{"compound": "monoclinic K3CaPu2O6", "space_group": "C2/m, monoclinic", "method": "DFT-r2SCAN", "unit cell volume (24 atoms) [Å³]": 400.3}
{"compound": "monoclinic La4RuGe", "space_group": "C2/c, monoclinic", "method": "DFT-r2SCAN", "conventional cell volume [Å³]": 713.8, "number of atoms in the cell": 24}
{"compound": "trigonal MnHgSSe", "space_group": "P3m1, trigonal", "method": "DFT-PBE", "volume of the conventional unit cell [Å³]": 103.6, "number of atoms in the cell": 4, "volume per atom [Å³]": 25.89}
{"compound": "trigonal BaAl2Zr2O8", "space_group": "P-3, trigonal", "method": "SevenNet-l3i5 (machine-learned potential)", "cell volume V [Å³]": 239.1, "number of formula units Z": 1}
{"compound": "orthorhombic YO3", "space_group": "Cmcm, orthorhombic", "method": "DFT-PBEsol", "unit cell volume [Å³]": 179.2, "number of atoms in the cell": 16}
{"compound": "Cu2MnAl Heusler alloy", "space_group": "Fm-3m, cubic", "method": "DFT-r2SCAN", "unit-cell volume [Å³]": 206.1, "number of atoms in the cell": 16, "volume per atom [Å³]": 12.88}
{"compound": "rhombohedral Zn3In2S6", "space_group": "R3, rhombohedral", "method": "r2SCAN+rVV10", "volume of the conventional unit cell (hexagonal axes) [Å³]": 727.3, "number of formula units Z": 3}
{"compound": "orthorhombic BaHg2BeS4", "space_group": "I222, orthorhombic", "method": "r2SCAN+rVV10", "volume of the conventional unit cell (16 atoms) [Å³]": 372.3}
{"compound": "tetradymite-type Bi2Te2Se", "method": "r2SCAN+rVV10", "unit cell volume (hexagonal axes, Z = 3) [Å³]": 495.9, "volume per atom [Å³]": 33.06}
{"compound": "tetragonal ordered Rb0.5Na0.5MgAs", "space_group": "P4mm, tetragonal", "method": "DFT-r2SCAN", "unit cell volume [Å³]": 162.0, "number of atoms in the cell": 6}
{"compound": "trigonal Al4N2PAs", "space_group": "P3m1, trigonal", "method": "r2SCAN-L", "unit-cell volume [Å³]": 123.1, "number of atoms in the cell": 8}
{"compound": "monoclinic ordered Sn0.25Si0.25Ge0.5", "space_group": "Pm, monoclinic", "method": "GFN1-xTB (tight binding)", "cell volume (8 atoms) [Å³]": 204.6}
{"compound": "Zr28Ti8In8Pb5SnC20Bi6Te", "space_group": "Cm", "method": "DFT-r2SCAN", "volume of the conventional unit cell (Z = 2) [Å³]": 2898, "volume per atom [Å³]": 18.82}
{"compound": "triclinic TlIn3H4S4", "space_group": "P1, triclinic", "method": "MACE-MPA-0+D3(BJ) (machine-learned potential)", "unit-cell volume [Å³]": 295.5, "number of formula units Z": 1}
{"compound": "monoclinic La2CdSnO6", "space_group": "P2_1/c, monoclinic", "method": "PET-MAD-S 1.6 (machine-learned potential)", "cell volume (20 atoms) [Å³]": 284.0}
{"compound": "trigonal Cs3Bi2I6Cl3", "space_group": "P-3m1, trigonal", "method": "vdW-DF2", "unit cell volume [Å³]": 647.2, "number of atoms in the cell": 14, "volume per atom [Å³]": 46.23}
{"compound": "Ge2ZrHfO6", "space_group": "Amm2", "method": "DFT-r2SCAN", "unit cell volume [Å³]": 279.1, "number of formula units Z": 2}
{"compound": "Mg3Ni2In2", "space_group": "R-3m", "method": "DFT-PBEsol", "unit cell volume (hexagonal axes) [Å³]": 364.3, "number of formula units Z": 3, "volume per atom [Å³]": 17.35}
{"compound": "monoclinic Ga3AlSeS5", "space_group": "Cm, monoclinic", "method": "DFT-PBEsol", "volume of the unit cell [Å³]": 435.6, "number of formula units Z": 2}
{"compound": "Sr2TaMoO6", "space_group": "C2/m", "method": "DFT-r2SCAN", "cell volume (Z = 2) [Å³]": 260.4, "volume per atom [Å³]": 13.02}
{"compound": "cubic Na3AuO", "space_group": "Pm-3m, cubic", "method": "DFT-r2SCAN", "conventional cell volume (5 atoms) [Å³]": 93.60}
{"compound": "orthorhombic Ga5BP6", "space_group": "Pmm2, orthorhombic", "method": "DFT-PBEsol", "volume of the unit cell [Å³]": 221.7, "number of atoms in the cell": 12, "volume per atom [Å³]": 18.48}
{"compound": "monoclinic ordered Hg0.5Zn0.5S", "space_group": "Cm, monoclinic", "method": "DFT-r2SCAN", "volume of the conventional unit cell [Å³]": 360.2, "number of atoms in the cell": 16, "volume per atom [Å³]": 22.51}
{"compound": "monoclinic LiAuH2S2", "space_group": "Pm, monoclinic", "method": "DFT-PBEsol", "conventional cell volume (6 atoms) [Å³]": 92.66}